Calculated properties

FeSiAsO₆ (space group P-31c) / hybrid DFT (HSE06) / unit cell volume: 164.3 Å³ / number of formula units Z: 2 / volume per atom: 9.130 Å³
K₂InGaS₄ (space group I-4) / DFT (PBEsol) / conventional cell volume: 424.6 Å³ / number of formula units Z: 2
Ca₃Cd₂Sb₄ (space group C2/m) / DFT (r2SCAN) / unit-cell volume: 520.2 Å³ / number of formula units Z: 2
Zr₃Au₂Al (space group Fd-3m) / DFT (r2SCAN) / cell volume V: 1889 Å³ / number of atoms in the cell: 96
LiHgBr₃ (space group C2/m) / rVV10 / unit cell volume: 584.2 Å³ / number of atoms in the cell: 20 / volume per atom: 29.21 Å³
NiPt₂AgCu₄ (space group Pmm2) / DFT (r2SCAN) / cell volume V (8 atoms): 105.1 Å³
TaMnNi5Rh (space group Pmmm) / DFT (PBEsol) / unit-cell volume: 94.60 Å³ / number of atoms in the cell: 8
CeMgRuRh (space group Pmmm) / DFT (r2SCAN) / conventional cell volume (Z = 1): 69.52 Å³